First-principles data

According to r2SCAN+rVV10, tetragonal SrAgSb2 [P4/nmm, tetragonal] has a unit cell volume (8 atoms) of 221.0 Å³. According to SevenNet-l3i5 (machine-learned potential), monoclinic niobium monoboride [P2_1/m, monoclinic] has a unit-cell volume of 46.31 Å³ and a number of formula units Z of 2. At the r2SCAN+rVV10 level, LiAcSb2Se [Cm] shows a volume of the unit cell (Z = 4) of 539.8 Å³. At the r2SCAN level, Pd2HfO6 [Pbcn] shows a cell volume (36 atoms) of 397.8 Å³. At the PET-OMAD-S (machine-learned potential) level, orthorhombic ordered Zn0.5Hg0.5S [Pmn2_1, orthorhombic] shows a cell volume V of 185.4 Å³ and a number of atoms in the cell of 8. At the HSE06 level, CoZnSi [P21/m] shows a volume of the unit cell (6 atoms) of 80.93 Å³. At the r2SCAN level, tetragonal BaZn2Ge2 [I4/mmm, tetragonal] shows a volume of the conventional unit cell (Z = 2) of 218.4 Å³. At the HSE06 level, monoclinic MgZn3Hg2Te6 [C2, monoclinic] shows a cell volume of 761.6 Å³ and a number of atoms in the cell of 24.